When EuB3O6 [C2/c] is calculated with PBEsol+U, the electronic permittivity is 3.44, the ionic permittivity is 6.40, the refractive index is 1.85, the birefringence is 0.091, the reflectance below the gap is 0.090 and the electronic polarisability is 10.5 Å³ per formula unit. When TlCr(SO₄)₂ [P3̄, #147] is calculated with r²SCAN+SOC, the magnetic anisotropy constant is -0.0075 MJ/m³, the magnetic anisotropy energy is -0.0078 meV per magnetic atom and the spin magnetisation is 0.21 T. We ran r²SCAN+rVV10 on HI₂ [C2/m, #12] and found that its mean Bader charge (H) is -0.02 e and its mean Bader charge (I) is 0.01 e. When HfTi₂NbC₄ [P2/m, #10] is calculated with r2SCAN meta-GGA, the resistivity times mean free path along worst axis is 13.7 ×10⁻¹⁶ Ω m². We ran r2SCAN meta-GGA on UPdAs2 [P4/nmm] and found that its plasma frequency is 3.50 eV, its rms Fermi velocity is 4.89 ×10⁵ m/s, its resistivity times mean free path is 26.6 ×10⁻¹⁶ Ω m², its lowest plasma frequency is 1.00 eV, its highest plasma frequency is 4.23 eV and its resistivity times mean free path along best axis is 19.1 ×10⁻¹⁶ Ω m². We ran r2SCAN meta-GGA on Np₂H₂SeS [P3̄m1, #164] and found that its nearest neighbours (Np–H) is 2.28 Å, its nearest neighbours (Np–S) is 2.93 Å and its nearest neighbours (H–Se) is 3.04 Å. We ran r2SCAN meta-GGA on La₂Au₇Al₃ [P2/m, #10] and found that its nearest neighbours (Au–Al) is 2.64 Å and its nearest neighbours (La–Au) is 3.20 Å. We ran r2SCAN meta-GGA on hexagonal neodymium hydroxide and found that its bulk over shear modulus is 2.73, its longitudinal sound speed is 4.72 km/s, its transverse sound speed is 2.34 km/s, its mean sound speed is 2.63 km/s, its Debye temperature is 369 K and its minimum lattice thermal conductivity is 1.2 W/(m K). When La8RuZn2 [C2/m] is calculated with r2SCAN meta-GGA, the absorption of a small sphere in water (400 to 700 nm) is 16 μm²/μm³ and the absorption of a small sphere in water (700 to 1350 nm) is 4.0 μm²/μm³. We ran MACE-MPA-0 (machine-learned potential) on ZrTaW₂Si₂ [Fmm2, #42] and found that its volume is 16 Å³/atom. We ran HSE06 hybrid DFT on TaMoO₅ [C2/c, #15] and found that its calculated least direct gap is 1.96 eV. When Zn(NO₃)₂·2H₂O [P2₁/c, #14] is calculated with r²SCAN+rVV10 (remark: without LO-TO splitting), the highest zone-center phonon is 3625 cm-1. We ran r2SCAN meta-GGA on a dilute Pt solute in Ta4N5 [I4/m] (remark: it replaces N; with a chemical potential of -1.02 eV for the replaced atom) and found that its heat of solution from its element is 2.96 eV. We ran r²SCAN+rVV10 on K₃ScSb₂ [Ibam, #72] and found that its field gradient Vzz (Sc) is -1.91 ×10²¹ V/m², its field gradient's asymmetry (Sc) is 0.19, its quadrupole coupling size (Sc) is 10.2 MHz, its highest NQR line (Sc) is 2.17 MHz, its field gradient Vzz (Sb) is 5.99 ×10²¹ V/m² and its field gradient's asymmetry (Sb) is 0.23. We ran r2SCAN meta-GGA on La₃N₂Se [P3̄m1, #164] and found that its plasma frequency is 3.12 eV, its rms Fermi velocity is 5.90 ×10⁵ m/s, its resistivity times mean free path is 30.0 ×10⁻¹⁶ Ω m², its lowest plasma frequency is 0.95 eV, its highest plasma frequency is 3.76 eV and its resistivity times mean free path along best axis is 20.7 ×10⁻¹⁶ Ω m². When CrCo₂ [Cmcm, #63] is calculated with r2SCAN meta-GGA, the magnetic moment is 0.0 μB/atom. When cesium tetrafluoroaluminate (CsAlF₄) [P6̄2m, #189] (at 300 K) is calculated with r2SCAN meta-GGA, the lattice thermal conductivity (a) is 0.59 W/(m K), the lattice thermal conductivity (b) is 0.59 W/(m K) and the lattice thermal conductivity (c) is 4.2 W/(m K). When Rb3GaSe3 [C2/m] is calculated with r²SCAN+rVV10, the volume is 35 Å³/atom. When Re(101̄1) on Ta₃N₅(110) is calculated with r²SCAN+rVV10 (remark: this method failed a lab check: work of separation), the work of separation is 3.02 J/m². We ran r2SCAN meta-GGA on ScPd₆Sb₂ [C2/m, #12] (remark: metallic, and in good metals electrons carry most of the heat) and found that its bulk over shear modulus is 4.83, its longitudinal sound speed is 4.17 km/s, its transverse sound speed is 1.68 km/s, its mean sound speed is 1.90 km/s, its Debye temperature is 221 K and its minimum lattice thermal conductivity is 0.64 W/(m K). We ran HSE06 hybrid DFT on YCu₂ScTe₂Se₂ [R3m, #160] and found that its calculated least direct gap is 1.91 eV, its calculated band gap with spin-orbit coupling is 1.16 eV, its density is 5.55 g/cm³ and its energy above competing phases is 38 meV/atom. We ran HSE06 hybrid DFT on K₂LiScBr₆ [P4/mcc, #124] and found that its calculated band gap is 3.8 eV. When a substitutionally disordered alloy of Hf₀.₇₅Zr₀.₂₅O₂ [Pbca, #61] is calculated with r2SCAN meta-GGA, the mean nearest neighbour distances (Hf–O) is 2.15 Å and the mean nearest neighbour distances (Zr–O) is 2.16 Å. When interstitial H in Sr5SeS4 [C2/m] is calculated with HSE06 hybrid DFT, the transition level above valence band (+1/-1) is 2.07 eV and the transition level below conduction band (+1/-1) is 1.22 eV. We ran r2SCAN meta-GGA on Ba4Al3TiO4(PO4)4F4 [P-1] and found that its magnetisation is 0.026 T and its spin polarisation at Fermi level is -100 %. When Ti₂Se₉ [P1̄, #2] is calculated with r²SCAN+rVV10, the energy above hull is 26 meV/atom, the cohesive energy is 3.79 eV/atom and the density is 4.74 g/cm³. When Na₃Tm₂YO₆ [C2/m, #12] is calculated with r2SCAN meta-GGA, the field gradient Vzz (Y) is 7.74 ×10²¹ V/m² and the field gradient's asymmetry (Y) is 0.03. When YPd₅P [P4/mmm, #123] is calculated with r2SCAN meta-GGA, the elastic constant (C11) is 214 GPa, the elastic constant (C12) is 151 GPa, the elastic constant (C13) is 104 GPa, the elastic constant (C33) is 242 GPa, the elastic constant (C44) is 34.6 GPa and the elastic constant (C66) is 78.6 GPa. When FeRu4Al5 [P4/mmm] is calculated with r²SCAN+SOC, the magnetic anisotropy constant is -1.06 MJ/m³ and the magnetic anisotropy energy is -0.87 meV per magnetic atom. We ran r2SCAN meta-GGA on YPd₄Au₇ [P1̄, #2] and found that its shear modulus is 35 GPa and its Young's modulus is 97 GPa. When Co2NiGa4 [I4/mmm] is calculated with r2SCAN meta-GGA, the shear modulus is 70.9 GPa, the Young's modulus is 184 GPa, the Poisson ratio is 0.30, the density is 8.27 g/cm³, the hydrostatic bulk modulus is 154 GPa and the universal anisotropy index is 0.99. We ran Boltzmann equation in PET-OMat, on a structure that the potential relaxed and DFT didn't on Li₃Ni₂SbO₆ [C2/m, #12] (temperature: 300) and found that its share of the lattice thermal conductivity that is tunnelling between modes at 300 K by the Boltzmann equation in a learned potential is 16.52 %, its share of the heat-carrying phonons' scattering that is by four-phonon collisions at 300 K by the Boltzmann equation in a learned potential is 22.5 %, its free path beyond which half of the heat is carried at 300 K by the Boltzmann equation in a learned potential is 13.8 nm, its lattice thermal conductivity along a at 300 K by the Boltzmann equation in a learned potential is 4.25 W/(m K), its lattice thermal conductivity along b at 300 K by the Boltzmann equation in a learned potential is 4.21 W/(m K) and its lattice thermal conductivity along c at 300 K by the Boltzmann equation in a learned potential is 2.35 W/(m K).